We ran HSE06 with spin–orbit coupling on electrons in Cu2MgSnSe4 (space group I-4) and found that its Seebeck coefficient at 300 K (doping 1e+18 per cm³) is -236 μV/K, its Seebeck coefficient at 300 K (doping 1e+19 per cm³) is -86 μV/K and its Seebeck coefficient at 300 K (doping 1e+20 per cm³) is -54 μV/K.

We ran HSE06 with spin–orbit coupling on electrons in Sr2Cu2ZnO2S2 (space group I4/mmm) and found that its Seebeck coefficient at 300 K (doping 1e+18 per cm³) is -310 μV/K, its Seebeck coefficient at 300 K (doping 1e+19 per cm³) is -134 μV/K and its Seebeck coefficient at 300 K (doping 1e+20 per cm³) is -36 μV/K.

When holes in NaBC6H3F5 (space group P21) is calculated with r²SCAN with spin–orbit coupling, the Seebeck coefficient at 300 K (doping 1e+18 per cm³) is 733 μV/K, the Seebeck coefficient at 300 K (doping 1e+19 per cm³) is 535 μV/K, the Seebeck coefficient at 300 K (doping 1e+20 per cm³) is 339 μV/K and the Seebeck coefficient at 300 K (doping 1e+21 per cm³) is 154 μV/K.

We ran HSE06 with spin–orbit coupling on conduction electrons in tetragonal MgAs4 (space group P41212, No. 92) and found that its Seebeck coefficient at 300 K (doping 1e+18 per cm³) is -580 μV/K, its Seebeck coefficient at 300 K (doping 1e+19 per cm³) is -382 μV/K, its Seebeck coefficient at 300 K (doping 1e+20 per cm³) is -188 μV/K and its Seebeck coefficient at 300 K (doping 1e+21 per cm³) is -51 μV/K.

We ran HSE06 with spin–orbit coupling on valence-band holes in orthorhombic PbHfS3 (space group Pnma, No. 62) and found that its Seebeck coefficient at 300 K (doping 1e+18 per cm³) is 508 μV/K, its Seebeck coefficient at 300 K (doping 1e+19 per cm³) is 313 μV/K, its Seebeck coefficient at 300 K (doping 1e+20 per cm³) is 141 μV/K and its Seebeck coefficient at 300 K (doping 1e+21 per cm³) is 35 μV/K.

When valence-band holes in monoclinic Ga2AlAsTe3 (space group Cm, No. 8) is calculated with HSE06 with spin–orbit coupling, the Seebeck coefficient at 300 K (doping 1e+18 per cm³) is 463 μV/K, the Seebeck coefficient at 300 K (doping 1e+19 per cm³) is 274 μV/K, the Seebeck coefficient at 300 K (doping 1e+20 per cm³) is 123 μV/K and the Seebeck coefficient at 300 K (doping 1e+21 per cm³) is 25 μV/K.

We ran HSE06 with spin–orbit coupling on conduction electrons in rhombohedral Ba3(AsO4)2 (space group R-3m, No. 166) and found that its Seebeck coefficient at 300 K (doping 1e+18 per cm³) is -378 μV/K, its Seebeck coefficient at 300 K (doping 1e+19 per cm³) is -190 μV/K and its Seebeck coefficient at 300 K (doping 1e+20 per cm³) is -58 μV/K.

We ran r²SCAN with spin–orbit coupling on valence-band holes in rhombohedral GeSb2Se4 (space group R3m, No. 160) (remark: The undoped crystal's own electrons and holes change the coefficient by 10 μV/K or more up to 10¹⁹ per cm³ at 300 K, up to 10²⁰ at 600 K and up to 10²⁰ at 900 K, and the second set's often at heavier doping and lower temperature too. Those values, of which some even have their sign reversed, hang on the gap, and on giving electrons and holes the same relaxation time. r2SCAN usually makes a gap too narrow. HSE06 gives these bands a gap of 0.08 eV) and found that its Seebeck coefficient at 300 K (doping 1e+18 per cm³) is 61 μV/K, its Seebeck coefficient at 300 K (doping 1e+19 per cm³) is 157 μV/K, its Seebeck coefficient at 300 K (doping 1e+20 per cm³) is 75 μV/K and its Seebeck coefficient at 300 K (doping 1e+21 per cm³) is 26 μV/K.

We ran HSE06 with spin–orbit coupling on conduction electrons in monoclinic Bi2S3 (space group C2/m, No. 12) and found that its Seebeck coefficient at 300 K (doping 1e+18 per cm³) is -334 μV/K, its Seebeck coefficient at 300 K (doping 1e+19 per cm³) is -155 μV/K and its Seebeck coefficient at 300 K (doping 1e+20 per cm³) is -51 μV/K.

We ran r²SCAN with spin–orbit coupling on electrons in LaRh3Si2 (space group P6/mmm) (remark: The undoped crystal's own electrons and holes change the coefficient by 10 μV/K or more up to 10²¹ per cm³ at 300 K, up to 10²¹ at 600 K and up to 10²¹ at 900 K, and the second set's often at heavier doping and lower temperature too. Those values, of which some even have their sign reversed, hang on the overlap, and on giving electrons and holes the same relaxation time) and found that its Seebeck coefficient at 300 K (doping 1e+18 per cm³) is 1 μV/K, its Seebeck coefficient at 300 K (doping 1e+19 per cm³) is 1 μV/K, its Seebeck coefficient at 300 K (doping 1e+20 per cm³) is 1 μV/K and its Seebeck coefficient at 300 K (doping 1e+21 per cm³) is -2 μV/K.

We ran HSE06 with spin–orbit coupling on valence-band holes in orthorhombic Y3SbO7 (space group Cmcm, No. 63) and found that its Seebeck coefficient at 300 K (doping 1e+18 per cm³) is 563 μV/K, its Seebeck coefficient at 300 K (doping 1e+19 per cm³) is 366 μV/K, its Seebeck coefficient at 300 K (doping 1e+20 per cm³) is 182 μV/K and its Seebeck coefficient at 300 K (doping 1e+21 per cm³) is 56 μV/K.

When conduction electrons in orthorhombic ScNbPt2Sn2 (space group Pmn21, No. 31) is calculated with r²SCAN with spin–orbit coupling (remark: The undoped crystal's own electrons and holes change the coefficient by 10 μV/K or more up to 10¹⁸ per cm³ at 600 K and up to 10¹⁹ at 900 K, and the second set's often at heavier doping and lower temperature too. Those values hang on the gap, and on giving electrons and holes the same relaxation time. HSE06 gives these bands a gap of 0.88 eV), the Seebeck coefficient at 300 K (doping 1e+18 per cm³) is -531 μV/K, the Seebeck coefficient at 300 K (doping 1e+19 per cm³) is -335 μV/K, the Seebeck coefficient at 300 K (doping 1e+20 per cm³) is -157 μV/K and the Seebeck coefficient at 300 K (doping 1e+21 per cm³) is -45 μV/K.

We ran HSE06 with spin–orbit coupling on conduction electrons in monoclinic Mg2Ge3O8 (space group C2/m, No. 12) and found that its Seebeck coefficient at 300 K (doping 1e+18 per cm³) is -358 μV/K, its Seebeck coefficient at 300 K (doping 1e+19 per cm³) is -172 μV/K and its Seebeck coefficient at 300 K (doping 1e+20 per cm³) is -49 μV/K.

We ran r²SCAN with spin–orbit coupling on holes in Cu2O (space group Pn-3m) (remark: The undoped crystal's own electrons and holes change the coefficient by 10 μV/K or more up to 10¹⁸ per cm³ at 600 K and up to 10¹⁹ at 900 K, and the second set's often at heavier doping and lower temperature too. Those values, of which some even have their sign reversed, hang on the gap, and on giving electrons and holes the same relaxation time. r2SCAN usually makes a gap too narrow. HSE06 gives these bands a gap of 1.92 eV) and found that its Seebeck coefficient at 300 K (doping 1e+18 per cm³) is 504 μV/K, its Seebeck coefficient at 300 K (doping 1e+19 per cm³) is 316 μV/K, its Seebeck coefficient at 300 K (doping 1e+20 per cm³) is 180 μV/K and its Seebeck coefficient at 300 K (doping 1e+21 per cm³) is 110 μV/K.

We ran HSE06 with spin–orbit coupling on conduction electrons in cubic HfW2O8 and found that its Seebeck coefficient at 300 K (doping 1e+18 per cm³) is -730 μV/K, its Seebeck coefficient at 300 K (doping 1e+19 per cm³) is -531 μV/K, its Seebeck coefficient at 300 K (doping 1e+20 per cm³) is -333 μV/K and its Seebeck coefficient at 300 K (doping 1e+21 per cm³) is -132 μV/K.

We ran HSE06 with spin–orbit coupling on valence-band holes in NaInSi2O6 pyroxene and found that its Seebeck coefficient at 300 K (doping 1e+18 per cm³) is 684 μV/K, its Seebeck coefficient at 300 K (doping 1e+19 per cm³) is 486 μV/K, its Seebeck coefficient at 300 K (doping 1e+20 per cm³) is 291 μV/K and its Seebeck coefficient at 300 K (doping 1e+21 per cm³) is 111 μV/K.